Calculated properties

GeAt4O12 [P-1], N on O's site, site 2i at 0.19 0.04 0.19 / r2SCAN with HSE06 band edges (remark: further charges may be stable) / zero phonon line (electron capture at charge 0): 2.11 eV / relaxation energy (electron capture at charge 0): 1.13 eV / mean phonon energy (electron capture at charge 0): 47 meV / lower bound on the Huang Rhys factor (electron capture at charge 0): 24.0 / classical barrier to nonradiative capture (electron capture at charge 0): 0.21 eV / emission peak if radiative (electron capture at charge 0): 0.98 eV
barium orthogermanate [P2₁/c], point defect N_O, 4e site (0.23, 0.18, 0.93) / r2SCAN with HSE06 band edges / zero phonon line (electron capture at charge 0): 3.28 eV / relaxation energy (electron capture at charge 0): 1.12 eV / mean phonon energy (electron capture at charge 0): 48 meV / lower bound on the Huang Rhys factor (electron capture at charge 0): 23.6 / emission peak if radiative (electron capture at charge 0): 2.15 eV
Li3BS3 [Pnma], interstitial S / r2SCAN with HSE06 band edges / zero phonon line (electron capture at charge +1): 3.64 eV / relaxation energy (electron capture at charge +1): 0.61 eV / emission peak if radiative (electron capture at charge +1): 3.03 eV / emission width at 300 K (electron capture at charge +1): 0.47 eV
GeAsSe [Pnna], point defect Sb_Se / DFT-HSE06 / zero phonon line (hole capture at charge -1): 1.44 eV / relaxation energy (hole capture at charge -1): 0.15 eV / mean phonon energy (hole capture at charge -1): 25 meV / lower bound on the Huang Rhys factor (hole capture at charge -1): 6.0 / classical barrier to nonradiative capture (hole capture at charge -1): 2.81 eV / emission peak if radiative (hole capture at charge -1): 1.29 eV
TlAlGeS₃ [P2₁/m], point defect Ge_Al / r2SCAN with HSE06 band edges (remark: further charges may be stable) / zero phonon line (electron capture at charge +1): 0.90 eV / relaxation energy (electron capture at charge +1): 0.40 eV / mean phonon energy (electron capture at charge +1): 31 meV / lower bound on the Huang Rhys factor (electron capture at charge +1): 13.0 / classical barrier to nonradiative capture (electron capture at charge +1): 0.16 eV / emission peak if radiative (electron capture at charge +1): 0.50 eV
Cd₅TeS₄ [I-4m2], point defect Cr_Cd, crystallographic site 2a located at 0, 0, 0 / r2SCAN+rVV10 with HSE06 band edges / zero phonon line (electron capture at charge +1): 0.98 eV / relaxation energy (electron capture at charge +1): 0.39 eV / mean phonon energy (electron capture at charge +1): 33 meV / lower bound on the Huang Rhys factor (electron capture at charge +1): 12.0 / classical barrier to nonradiative capture (electron capture at charge +1): 0.22 eV / emission peak if radiative (electron capture at charge +1): 0.59 eV
LiGaSi2O6 [C2/c], Ga vacancy / r2SCAN with HSE06 band edges (remark: The perfect crystal gains by a distortion that a defect or a carrier set off in another calculation, so it is probably unstable at 0 K, and these numbers are for the undistorted form) / zero phonon line (electron capture at charge -2): 2.94 eV / relaxation energy (electron capture at charge -2): 1.38 eV / mean phonon energy (electron capture at charge -2): 91 meV / lower bound on the Huang Rhys factor (electron capture at charge -2): 15.2 / classical barrier to nonradiative capture (electron capture at charge -2): 0.44 eV / emission peak if radiative (electron capture at charge -2): 1.56 eV
PZT 75/25 [P1], point defect V_O, crystallographic site 1a located at 0.5, 0.91, 0.01 / r2SCAN with HSE06 band edges (remark: further charges may be stable) / zero phonon line (hole capture at charge 0): 2.78 eV / relaxation energy (hole capture at charge 0): 0.81 eV / mean phonon energy (hole capture at charge 0): 42 meV / classical barrier to nonradiative capture (hole capture at charge 0): 1.19 eV / emission peak if radiative (hole capture at charge 0): 1.97 eV / emission width at 300 K (hole capture at charge 0): 0.53 eV
strontium lanthanum gallate [I4mm], point defect Fe_Ga / r2SCAN with HSE06 band edges (remark: further charges may be stable) / zero phonon line (electron capture at charge +1): 2.81 eV / relaxation energy (electron capture at charge +1): 1.10 eV / mean phonon energy (electron capture at charge +1): 83 meV / lower bound on the Huang Rhys factor (electron capture at charge +1): 13.2 / emission peak if radiative (electron capture at charge +1): 1.71 eV
polar orthorhombic hafnium dioxide [Pca2₁], point defect Nᵢ / DFT-HSE06 (remark: further charges may be stable) / zero phonon line (electron capture at charge 0): 3.23 eV / emission peak if radiative (electron capture at charge 0): 2.07 eV
cesium tetrafluoroantimonate(III) [Pbam], point defect Ba_Cs, 4h position, fractional coordinates 0.14, 0.76, 0.5 / r2SCAN with HSE06 band edges / zero phonon line (hole capture at charge -1): 4.15 eV / relaxation energy (hole capture at charge -1): 1.01 eV / mean phonon energy (hole capture at charge -1): 37 meV / emission peak if radiative (hole capture at charge -1): 3.14 eV / emission width at 300 K (hole capture at charge -1): 0.58 eV
Ca₄TiN₄ [P-1], point defect Al_Ti / r2SCAN with HSE06 band edges / zero phonon line (electron capture at charge 0): 1.80 eV / relaxation energy (electron capture at charge 0): 0.56 eV / mean phonon energy (electron capture at charge 0): 55 meV / lower bound on the Huang Rhys factor (electron capture at charge 0): 10.3 / classical barrier to nonradiative capture (electron capture at charge 0): 0.69 eV / emission peak if radiative (electron capture at charge 0): 1.24 eV
tausonite (strontium titanium oxide), point defect Ta_Sr / DD-RSH-CAM (remark: The perfect crystal gains by a distortion that a defect or a carrier set off in another calculation, so it is probably unstable at 0 K, and these numbers are for the undistorted form) / zero phonon line (hole capture at charge +2): 3.64 eV / relaxation energy (hole capture at charge +2): 1.19 eV / emission peak if radiative (hole capture at charge +2): 2.44 eV
Zr(HPO₄)₂·H₂O [P2₁/c], point defect V_H, 4e site (0.31, 0.72, 0.83) / r2SCAN+rVV10 with HSE06 band edges (remark: further charges may be stable; The perfect crystal gains by a distortion that a defect or a carrier set off in another calculation, so it is probably unstable at 0 K, and these numbers are for the undistorted form) / zero phonon line (electron capture at charge 0): 4.17 eV / relaxation energy (electron capture at charge 0): 2.24 eV / mean phonon energy (electron capture at charge 0): 127 meV / lower bound on the Huang Rhys factor (electron capture at charge 0): 17.6 / classical barrier to nonradiative capture (electron capture at charge 0): 0.42 eV / emission peak if radiative (electron capture at charge 0): 1.93 eV
T-yttrium tantalate, point defect Oᵢ / r2SCAN with HSE06 band edges / zero phonon line (electron capture at charge 0): 3.53 eV
dysprosium(III) oxide [Ia-3], point defect Al_Dy, crystallographic site 8a located at 0, 0, 0 / r2SCAN with HSE06 band edges (remark: further charges may be stable) / zero phonon line (electron capture at charge +1): 4.43 eV / relaxation energy (electron capture at charge +1): 1.32 eV / mean phonon energy (electron capture at charge +1): 56 meV / lower bound on the Huang Rhys factor (electron capture at charge +1): 23.7 / classical barrier to nonradiative capture (electron capture at charge +1): 1.82 eV / emission peak if radiative (electron capture at charge +1): 3.10 eV
strontium magnesium molybdate [I4/m], point defect Sr_Mg / r2SCAN with HSE06 band edges (remark: further charges may be stable) / zero phonon line (electron capture at charge +1): 2.56 eV / relaxation energy (electron capture at charge +1): 1.32 eV / mean phonon energy (electron capture at charge +1): 56 meV / lower bound on the Huang Rhys factor (electron capture at charge +1): 23.4 / classical barrier to nonradiative capture (electron capture at charge +1): 0.29 eV / emission peak if radiative (electron capture at charge +1): 1.24 eV
Zn4O(AsO4)2 [P21/c], O vacancy, site 4e at 0.49 0.17 0.01 / r2SCAN with HSE06 band edges (remark: further charges may be stable) / zero phonon line (hole capture at charge 0): 2.20 eV / relaxation energy (hole capture at charge 0): 1.26 eV / mean phonon energy (hole capture at charge 0): 34 meV / lower bound on the Huang Rhys factor (hole capture at charge 0): 37.0 / classical barrier to nonradiative capture (hole capture at charge 0): 0.18 eV / emission peak if radiative (hole capture at charge 0): 0.94 eV
lithium orthoantimonate [P2/c], point defect V_O, Wyckoff position 4g (0.26, 0.14, 0.02) / r2SCAN with HSE06 band edges (remark: further charges may be stable) / zero phonon line (electron capture at charge +1): 2.73 eV / relaxation energy (electron capture at charge +1): 1.37 eV / mean phonon energy (electron capture at charge +1): 61 meV / lower bound on the Huang Rhys factor (electron capture at charge +1): 22.6 / classical barrier to nonradiative capture (electron capture at charge +1): 0.34 eV / emission peak if radiative (electron capture at charge +1): 1.36 eV
stibnite antimony(III) sulfide [Pnma], point defect P_S, on the 4c site with fractional coordinates (0.38, 0.25, 0.56) / r2SCAN+rVV10 with HSE06 band edges / zero phonon line (electron capture at charge 0): 1.40 eV / relaxation energy (electron capture at charge 0): 0.45 eV / mean phonon energy (electron capture at charge 0): 19 meV / lower bound on the Huang Rhys factor (electron capture at charge 0): 24.0 / classical barrier to nonradiative capture (electron capture at charge 0): 0.50 eV / emission peak if radiative (electron capture at charge 0): 0.95 eV
β-germanium(IV) sulfide, point defect Sb_Ge, 4e site (0.34, 0.5, 0.7) / r2SCAN+rVV10 with HSE06 band edges / zero phonon line (electron capture at charge +1): 1.88 eV / relaxation energy (electron capture at charge +1): 0.68 eV / mean phonon energy (electron capture at charge +1): 37 meV / lower bound on the Huang Rhys factor (electron capture at charge +1): 18.3 / classical barrier to nonradiative capture (electron capture at charge +1): 0.52 eV / emission peak if radiative (electron capture at charge +1): 1.20 eV
Ga₂TeSe₂ [I4₁md], point defect Te_Ga / r2SCAN+rVV10 with HSE06 band edges (remark: further charges may be stable; From another starting structure this defect rearranged the whole cell, so a lower form exists, its energies are upper limits, and its levels may be wrong) / zero phonon line (electron capture at charge 0): 1.38 eV / relaxation energy (electron capture at charge 0): 0.46 eV / mean phonon energy (electron capture at charge 0): 17 meV / lower bound on the Huang Rhys factor (electron capture at charge 0): 28.1 / classical barrier to nonradiative capture (electron capture at charge 0): 0.45 eV / emission peak if radiative (electron capture at charge 0): 0.92 eV
carbon [Fd-3m], point defect Gd_C / r2SCAN with HSE06 band edges / zero phonon line (electron capture at charge 0): 2.82 eV / mean phonon energy (electron capture at charge 0): 67 meV / emission width at 300 K (electron capture at charge 0): 0.39 eV
LaY₃O₆ [C2], point defect N_O, on the 4c site with fractional coordinates (0.16, 0.41, 0.02) / r2SCAN with HSE06 band edges (remark: further charges may be stable) / zero phonon line (electron capture at charge 0): 2.89 eV